{"formula": "GdAgIn", "sg": "P-62m", "xc": "r²SCAN", "mass density [g/cc]": 8.90, "E_coh [eV per atom]": 3.56, "total DOS at the Fermi energy [per eV per atom]": 0.47}
{"formula": "Sc2H3Cl2", "sg": "R-3m", "xc": "r²SCAN+rVV10", "mass density [g/cc]": 2.98, "decomposition energy (negative if stable) [meV/atom]": 104, "E_coh [eV per atom]": 3.90, "total DOS at the Fermi energy [per eV per atom]": 0.43}
{"formula": "Ca4Ga2As2S3", "sg": "P63/mmc", "xc": "r²SCAN", "mass density [g/cc]": 3.58, "decomposition energy (negative if stable) [meV/atom]": 1, "E_coh [eV per atom]": 4.30}
{"formula": "Ca3Cr2O4Br2", "sg": "I4/mmm", "xc": "r²SCAN+rVV10", "mass density [g/cc]": 4.27, "E_coh [eV per atom]": 5.17}
{"formula": "La3NiSb4Te2", "sg": "P4/nmm", "xc": "r²SCAN", "mass density [g/cc]": 7.01, "decomposition energy (negative if stable) [meV/atom]": 19, "E_coh [eV per atom]": 4.35, "total DOS at the Fermi energy [per eV per atom]": 0.30}
{"formula": "Cu2CoO3", "sg": "Pmmn", "xc": "r²SCAN+U", "mass density [g/cc]": 6.38, "decomposition energy (negative if stable) [meV/atom]": 38}
{"formula": "KCuMn2O6", "sg": "C2/m", "xc": "r²SCAN+U", "mass density [g/cc]": 3.73, "decomposition energy (negative if stable) [meV/atom]": -50}
{"formula": "SmPt2B2C", "sg": "I4mm", "xc": "r²SCAN", "mass density [g/cc]": 11.91, "decomposition energy (negative if stable) [meV/atom]": 508, "total DOS at the Fermi energy [per eV per atom]": 0.42}
{"formula": "ThPd3", "sg": "Pm-3m", "xc": "r²SCAN", "mass density [g/cc]": 12.38, "decomposition energy (negative if stable) [meV/atom]": 42, "E_coh [eV per atom]": 5.47, "total DOS at the Fermi energy [per eV per atom]": 0.38}
{"formula": "HfMo", "sg": "P4/nmm", "xc": "GGA-PBE", "mass density [g/cc]": 12.17, "E_coh [eV per atom]": 6.38, "total DOS at the Fermi energy [per eV per atom]": 1.23}
{"formula": "CsNaS", "sg": "P4/nmm", "xc": "r²SCAN+rVV10", "mass density [g/cc]": 3.53, "decomposition energy (negative if stable) [meV/atom]": -48, "E_coh [eV per atom]": 2.99}
{"formula": "Ag2RaSnS4", "sg": "I-42m", "xc": "r²SCAN", "mass density [g/cc]": 5.51, "decomposition energy (negative if stable) [meV/atom]": 9, "E_coh [eV per atom]": 3.69}
{"formula": "dimagnesium silicide (Mg2Si)", "sg": "P-62m", "xc": "GGA-PBE", "mass density [g/cc]": 2.15, "decomposition energy (negative if stable) [meV/atom]": 57, "E_coh [eV per atom]": 2.62, "total DOS at the Fermi energy [per eV per atom]": 0.23, "lab value": "Mg2Si (antifluorite, Fm-3m): density 2 g/cm³"}
{"formula": "Li3Fe4MoO8", "sg": "C2/m", "xc": "r²SCAN+U", "mass density [g/cc]": 5.02, "decomposition energy (negative if stable) [meV/atom]": 35}
{"formula": "Cu2GaAl2", "sg": "P-3m1", "xc": "r²SCAN", "mass density [g/cc]": 5.70, "decomposition energy (negative if stable) [meV/atom]": 56, "E_coh [eV per atom]": 3.70, "total DOS at the Fermi energy [per eV per atom]": 0.25}
{"formula": "MnThI6", "sg": "R-3", "xc": "r²SCAN+U", "mass density [g/cc]": 5.22, "decomposition energy (negative if stable) [meV/atom]": 55}